First-principles data

| Formula | Space group | Case | Theory | Remark | Result |
|---|---|---|---|---|---|
| TiW2Mo4Al | R3m | +1% uniaxial strain along [0001] | EAM (force field) | - | energy relative to the unstrained structure 1.256 meV/atom; uniaxial stress σ (positive in tension) 2.455 GPa |
| PbGe2Si5 | Pmm2 | under uniaxial strain of +2.4% in the [001] direction, other dimensions fixed | DFT-PBEsol | - | energy relative to the unstrained structure 4.651 meV/atom; uniaxial stress σ (positive in tension) 2.830 GPa |
| Rb3NaAuICl2 | Pm | [100]–[010] shear strain: +0.75% | PBEsol+D3 | - | energy relative to the unstrained structure 0.048 meV/atom; shear stress τ 0.058 GPa |
| BaCaAg2As2 | P-3m1 | -2% biaxial strain parallel to (11-20) | BEEF-vdW | - | energy relative to the unstrained structure 5.871 meV/atom; mean in-plane stress (negative in compression) -1.867 GPa |
| Ge3Sn8C | P3m1 | +1.5% biaxial strain parallel to (0001) | GFN1-xTB (tight binding) | doubtful: it relaxed to a cell whose proportions differ from the given one's by over 8% | energy relative to the unstrained structure 3.707 meV/atom; mean in-plane stress (negative in compression) 1.375 GPa |
| cubic BAs | F-43m | +1.6% uniaxial strain along [110], other dimensions held | GFN1-xTB (tight binding) | - | energy relative to the unstrained structure 3.484 meV/atom; uniaxial stress σ (positive in tension) 5.210 GPa |
| Pb5S3Se2 | R-3m | under uniaxial strain of -4.5% in the [0001] direction, other dimensions fixed | DFT-PBEsol | - | energy relative to the unstrained structure 14.22 meV/atom; uniaxial stress σ (positive in tension) -3.837 GPa |
| LiYCl4 | C2/m | under uniaxial strain of +2% in the [010] direction, other dimensions fixed | PET-OMat-S+D3(BJ) (machine-learned potential) | - | energy relative to the unstrained structure 1.748 meV/atom; uniaxial stress σ (positive in tension) 1.115 GPa |
| tetragonal scheelite BiVO4 | I41/a | -2% biaxial strain in the (001) plane | r2SCAN+D3(BJ)-ATM | - | energy relative to the unstrained structure 7.787 meV/atom; mean in-plane stress (negative in compression) -5.043 GPa |
| Ge3Si3N8 | R3 | +1.5% biaxial strain parallel to (0001) | DFT-PBEsol | - | energy relative to the unstrained structure 7.275 meV/atom; mean in-plane stress (negative in compression) 7.392 GPa |
| NbW2Ge2Si4 | Fmm2 | -2.25% uniaxial strain along [010], other dimensions held | PET-OMat-S (machine-learned potential) | - | energy relative to the unstrained structure 9.738 meV/atom; uniaxial stress σ (positive in tension) -9.848 GPa |
| CuNb2Sb3 | P-4m2 | ε_[001] = -1.5%, uniaxial | PET-MAD-S 1.6 (machine-learned potential) | - | energy relative to the unstrained structure 2.191 meV/atom; uniaxial stress σ (positive in tension) -2.402 GPa |
| In3Ga4P6As | R3m | -1.5% biaxial strain parallel to (0001) | MACE-MPA-0+D3(BJ) (machine-learned potential) | - | energy relative to the unstrained structure 4.894 meV/atom; mean in-plane stress (negative in compression) -2.312 GPa |
| Al2B4N3P3 | C222 | under uniaxial strain of +3% in the [100] direction, other dimensions fixed | DFT-PBEsol | - | energy relative to the unstrained structure 11.43 meV/atom; uniaxial stress σ (positive in tension) 12.05 GPa |
| Mn6Te5S | R3 | under uniaxial strain of +1.6% in the [11-20] direction, other dimensions fixed | PET-OMat-S (machine-learned potential) | doubtful: it relaxed to a cell whose proportions differ from the given one's by over 8% | energy relative to the unstrained structure 1.422 meV/atom; uniaxial stress σ (positive in tension) 1.269 GPa |
| Ca2Cu2PAs | P-6m2 | -0.8% uniaxial strain along [1-100] | DFT-HSE06 | - | energy relative to the unstrained structure 0.622 meV/atom; uniaxial stress σ (positive in tension) -1.298 GPa |